Simulation summary

- La6GeSi2Br3 (C2/m): r2SCAN+rVV10 L* (CIELAB colour) 61, CIELAB a* 2, CIELAB b* (+ yellow, − blue) -7, CIELAB chroma 7
- tetragonal In5PdMg (P4/mmm, No. 123): DFT-r2SCAN L* (CIELAB colour) 93, CIELAB a* -1, CIELAB b* (+ yellow, − blue) 3, CIELAB chroma 3
- orthorhombic Ga5RhSc3 (Amm2, No. 38): DFT-r2SCAN L* (CIELAB colour) 77, CIELAB a* 0.00, CIELAB b* (+ yellow, − blue) 1, CIELAB chroma 1
- Sr2ZrPt7Ge3 (I-4m2): DFT-r2SCAN L* (CIELAB colour) 79, CIELAB a* -2, CIELAB b* (+ yellow, − blue) 4, CIELAB chroma 5
- monoclinic Ag9Pd3Ba (C2/m, No. 12): DFT-r2SCAN L* (CIELAB colour) 79, CIELAB a* 3, CIELAB b* (+ yellow, − blue) 6, CIELAB chroma 7
- YScPt2 (Amm2): DFT-r2SCAN L* (CIELAB colour) 77, CIELAB a* -3, CIELAB b* (+ yellow, − blue) 2, CIELAB chroma 4
- monoclinic Sn2In2Mg3 (C2/m, No. 12): DFT-r2SCAN L* (CIELAB colour) 85, CIELAB a* 1, CIELAB b* (+ yellow, − blue) -2, CIELAB chroma 2
- orthorhombic Zn10Ag2Sr (Fmmm, No. 69): DFT-r2SCAN L* (CIELAB colour) 89, CIELAB a* 1, CIELAB b* (+ yellow, − blue) 2, CIELAB chroma 2
- tetragonal CuSrAs2 (P4/nmm, No. 129): DFT-r2SCAN L* (CIELAB colour) 78, CIELAB a* 10, CIELAB b* (+ yellow, − blue) 25, CIELAB chroma 27
- hexagonal GaPd3Sr2 (P6_3/mmc, No. 194): DFT-r2SCAN L* (CIELAB colour) 75, CIELAB a* 7, CIELAB b* (+ yellow, − blue) -1, CIELAB chroma 7
- tetragonal SnAu2AgBa (I-4m2, No. 119): DFT-r2SCAN L* (CIELAB colour) 83, CIELAB a* -2, CIELAB b* (+ yellow, − blue) 12, CIELAB chroma 12
- BaSrNi2As4 (Amm2): DFT-r2SCAN L* (CIELAB colour) 72, CIELAB a* 2, CIELAB b* (+ yellow, − blue) 7, CIELAB chroma 7
- orthorhombic Zn6Cu5Ni (Immm, No. 71): DFT-r2SCAN L* (CIELAB colour) 88, CIELAB a* -6, CIELAB b* (+ yellow, − blue) 32, CIELAB chroma 32
- monoclinic In2Ag4Y3 (C2/m, No. 12): DFT-r2SCAN L* (CIELAB colour) 77, CIELAB a* 2, CIELAB b* (+ yellow, − blue) 15, CIELAB chroma 15
- tetragonal Pt12MgY3 (P4/mmm, No. 123): DFT-r2SCAN L* (CIELAB colour) 80, CIELAB a* -4, CIELAB b* (+ yellow, − blue) -8, CIELAB chroma 9
- hexagonal Zn3Pt2Y (P6/mmm, No. 191): DFT-r2SCAN L* (CIELAB colour) 80, CIELAB a* 6, CIELAB b* (+ yellow, − blue) 13, CIELAB chroma 14
- orthorhombic Ga5InMg2 (Pbam, No. 55): DFT-r2SCAN L* (CIELAB colour) 95, CIELAB a* 1, CIELAB b* (+ yellow, − blue) 1, CIELAB chroma 1
- monoclinic ZnPt5Y4 (C2/m, No. 12): DFT-r2SCAN L* (CIELAB colour) 74, CIELAB a* 1, CIELAB b* (+ yellow, − blue) -3, CIELAB chroma 3
- cubic AgBa4 (Pm-3m, No. 221): DFT-r2SCAN L* (CIELAB colour) 80, CIELAB a* 9, CIELAB b* (+ yellow, − blue) -5, CIELAB chroma 11
- tetragonal AlNaSi (P4/nmm, No. 129): DFT-r2SCAN L* (CIELAB colour) 71, CIELAB a* 1, CIELAB b* (+ yellow, − blue) -11, CIELAB chroma 11
- MoRh6Pt2 (C2/m): DFT-r2SCAN L* (CIELAB colour) 90, CIELAB a* 0.00, CIELAB b* (+ yellow, − blue) 2, CIELAB chroma 2
- Y4NiCu3 (Pm): DFT-r2SCAN L* (CIELAB colour) 79, CIELAB a* 1, CIELAB b* (+ yellow, − blue) 5, CIELAB chroma 5
- MgAu2In (Fm-3m): DFT-r2SCAN L* (CIELAB colour) 94, CIELAB a* -1, CIELAB b* (+ yellow, − blue) 2, CIELAB chroma 2
- cubic Bi3Sr (Pm-3m, No. 221): r2SCAN+rVV10 L* (CIELAB colour) 89, CIELAB a* 2, CIELAB b* (+ yellow, − blue) 2, CIELAB chroma 2